Calculated properties

According to r²SCAN + spin-orbit coupling, hole-type charge carriers in K2(HCO3)F·H2O in P2_1/m (remark: The holes are so heavy that they may hop rather than move in bands, which the calculation assumes) has a S at carrier concentration 1e+18 cm⁻³ and T = 300 K of 820 uV/K, a S at carrier concentration 1e+19 cm⁻³ and T = 300 K of 621 uV/K, a S at carrier concentration 1e+20 cm⁻³ and T = 300 K of 422 uV/K and a S at carrier concentration 1e+21 cm⁻³ and T = 300 K of 219 uV/K.

At the r²SCAN + spin-orbit coupling level, holes in K2Ba3Cu2Sb2S10 in C2/m (remark: The undoped crystal's own electrons and holes change the coefficient by 10 μV/K or more up to 10¹⁸ per cm³ at 900 K, and the second set's often at heavier doping and lower temperature too. Those values hang on the gap, and on giving electrons and holes the same relaxation time. r2SCAN usually makes a gap too narrow) shows a S at carrier concentration 1e+18 cm⁻³ and T = 300 K of 658 uV/K, a S at carrier concentration 1e+19 cm⁻³ and T = 300 K of 459 uV/K, a S at carrier concentration 1e+20 cm⁻³ and T = 300 K of 261 uV/K and a S at carrier concentration 1e+21 cm⁻³ and T = 300 K of 68 uV/K.